Compound & Space group & Case & Functional & Remark & Result \\
\hline
Ca2ScAsO6 & Fm-3m & - & MS-PBEl & - & volume per atom 12 A^3/atom \\
AlMoNb₄ & P4/mmm & - & PBEsol & without LO-TO splitting & highest phonon wavenumber at q = 0 (without LO–TO splitting) 326 cm-1 \\
Ti₂MnZnO₆ & R3 & - & r²SCAN+U & - & per-atom electron population of the occupied Zn(3d) states 9.9; zinc 3d band centre (filled states only, valence band top at zero) -5.45 eV; per-atom electron population of the occupied Mn(3d) states 5.1; manganese 3d band centre (filled states only, valence band top at zero) -2.30 eV; per-atom electron population of the occupied Ti(3d) states 1.9; titanium 3d band centre (filled states only, valence band top at zero) -4.16 eV \\
SnMn₈ & I4/mmm & - & r2SCAN & - & elastic modulus C33 342.2 GPa; elastic modulus C44 169.9 GPa; ν_VRH 0.300; aggregate compressional wave velocity V_P 6.688 km/s; shear sound speed (polycrystalline) 3.575 km/s; θ_D^el 525.9 K \\
VTlO₃ & P2₁/c & - & r2SCAN & - & volume per atom 17 A^3/atom \\
Sn₂In₃AgCa₃ & P6̄2m & - & r2SCAN & metallic, and in good metals electrons carry most of the heat & B/G 1.60; longitudinal sound velocity v_L 3.98 km/s; v_t 2.32 km/s; average elastic wave velocity v_m 2.58 km/s; T_Debye 258 K; lower limit of lattice thermal conductivity 0.54 W/m·K \\
Zn₂CaAs₂ & P3̄m1 & Co_{Zn} & r²SCAN with HSE06 band edges & - & zero-phonon line energy E_ZPL for capture of an electron by the defect with charge 0 0.77 eV; Franck–Condon relaxation energy on electron trapping by the 0 charge state 0.17 eV; mean phonon energy of the q → q − 1 electron-capture transition with q = 0 23 meV; lower bound on the Huang–Rhys factor S for electron capture in charge state 0 7.2; classical CC-diagram barrier to nonradiative electron trapping by a defect of charge 0 0.54 eV; emission peak energy for radiative electron capture in charge state 0 0.60 eV \\
Mn₃Zr₂Si & P6₃/mmc & double counting: fixed, bands: r2scan, kelvin: 600 & r²SCAN+DMFT at 600 K with a fixed double counting, paramagnetic & - & band gap of the paramagnetic state from DMFT 0.0 eV; DMFT mass enhancement 1.50; linear specific-heat coefficient γ (DMFT, per f.u.) 19.4 mJ/(mol K²); largest long-lived local moment of the paramagnet along a single axis from dynamical mean-field theory 0.51 μB; maximum instantaneous local moment along a single axis (DMFT) 2.02 μB \\
C₁₄H₁₂B₂O₄ & P2₁/c & - & r²SCAN+rVV10 shifted to the HSE06 gap & - & refractive index at 589 nm for light polarized at 4° to a 1.63; index of refraction along b at a wavelength of 589 nm 1.81; refractive index at 589 nm for light polarized nearly perpendicular to the ab plane 2.57 \\
Ba2Bi2O2Te3 & C2/m & - & HSE06 & - & theoretical min. direct gap 1.75 eV; theoretical band gap in the presence of spin-orbit coupling 0.99 eV; theoretical direct band gap with SOC 0.99 eV \\
Ac2ZrP2N6 & R-3m & - & r²SCAN shifted to the HSE06 gap & - & photon energy hν at the 1 per micron onset of direct absorption 3.41 eV; theoretical E_onset − E_g 0.72 eV; photon energy hν at the 10 per micron onset of direct absorption 4.00 eV; linear absorption coefficient (direct transitions, 589 nm) 0.00 per μm; theoretical maximum power conversion efficiency of a 0.5 μm thick solar cell from direct absorption 1.4 % \\
Zn₃RhCa₃ & P1̄ & Al_{Zn} (3-fold site), site fraction 1/12 & PBEsol+DMFT & - & highest long-lived on-site d-electron moment in the paramagnetic (PM) phase 0.031 μB; maximum equal-time d-shell moment 0.943 μB \\